We ran DFT-r2SCAN on V6Rh5Ir in C2/m and found that its compression modulus is 239 GPa.
We ran DFT-r2SCAN on Nb$_2$TiZr in P4mm, tetragonal and found that its compression modulus is 120 GPa.
When ZrSnO4 in Cmmm is calculated with DFT-r2SCAN, the compression modulus is 209 GPa.
When Ca$_2$GeSi in Amm2, orthorhombic is calculated with DFT-r2SCAN, the compression modulus is 54 GPa.
We ran DFT-r2SCAN on ScRuIrGa in Pmmm and found that its compression modulus is 198 GPa.
We ran SevenNet-l3i5 (machine-learned potential) on BaNa$_4$As$_2$ in R$\bar{3}$m, rhombohedral and found that its compression modulus is 26 GPa.
When NbAl3 in Pm-3m is calculated with DFT-PBEsol, the compression modulus is 130 GPa.
We ran DFT-r2SCAN on Zn$_2$AuZr$_3$ in P4/mmm, tetragonal and found that its compression modulus is 122 GPa.
When PuO$_5$As in C2/c, monoclinic is calculated with DFT-r2SCAN, the compression modulus is 42 GPa.
When VNi3Zn2 in P4/mmm is calculated with DFT-r2SCAN, the compression modulus is 186 GPa.
We ran DFT-r2SCAN on SrBiO(BO3) in P21/c and found that its compression modulus is 85 GPa.
We ran DFT-r2SCAN on Zn$_6$AuHf$_2$ in P$\bar{3}$m1, trigonal and found that its compression modulus is 117 GPa.